When Ga2AlAsSb2 (P3m1, no. 156) (+2.25% uniaxial strain along [0001], other dimensions held) is calculated with PET-OMat-S (machine-learned potential), the lowest zone-centre optic mode frequency (negative when imaginary) is 45.10 cm-1.
When LiNb8O10 (I41/amd, no. 141) is calculated with r²SCAN, the color coordinate L* is 63, the redness (a*) is 1, the CIELAB yellow-blue coordinate b* is -6 and the CIELAB chroma C* is 6.
When Zr2Ge (P4/nmm) is calculated with r²SCAN, the ρ is 7.002 g/cm³, the mean distance to the closest neighbouring atom is 2.805 Å, the unit-cell parameter a is 3.955 Å, the lattice parameter c is 7.737 Å and the mean distance between the Zr site and its first-shell neighbors is 2.855 Å.
We ran HSE06 + spin-orbit coupling on holes in Suzuki-type Li6MgBr8 (Fm-3m) and found that its max. power factor/τ (T = 300 K) is 14 ×10¹⁰ W/(m K² s), its max. power factor/τ (T = 600 K) is 30 ×10¹⁰ W/(m K² s) and its max. power factor/τ (T = 900 K) is 42 ×10¹⁰ W/(m K² s).
We ran r²SCAN+rVV10 on non-crystalline Ga2O3–Bi2O3–TeO2 (30.2 mol% Ga2O3, 28.6 mol% Bi2O3, 41.3 mol% TeO2) (remark: a learned potential made the glass) and found that its mean Born effective charge (BEC) on bismuth atoms is 4.09 e, its mean Born effective charge (BEC) on gallium atoms is 3.06 e, its mean Born effective charge (BEC) on oxygen atoms is -2.26 e and its mean Born effective charge (BEC) on tellurium atoms is 3.91 e.
When ordered LaGa0.25Al0.75 (Pmm2, no. 25) is calculated with r²SCAN (remark: metallic, and in good metals electrons carry most of the heat), the Pugh's ratio B/G is 2.79, the longitudinal speed of sound is 3.62 km s⁻¹, the transverse elastic wave velocity v_t is 1.78 km s⁻¹, the mean sound speed is 2.00 km s⁻¹, the Debye temperature (Θ_D) is 193 K and the amorphous limit of the lattice thermal conductivity is 0.42 W/m-K.
When Cs2TlCa2Cl7 (I4/mmm, no. 139) is calculated with r²SCAN+rVV10, the minimum calcium–chlorine bond distance d_min is 2.66 Å, the minimum cesium–chlorine bond distance d_min is 3.41 Å and the minimum thallium–chlorine bond distance d_min is 3.67 Å.
When C14H15NO5S (Cc, no. 9) is calculated with HSE06, the calculated E_g^dir is 3.64 eV and the calculated band gap with SOC is 3.64 eV.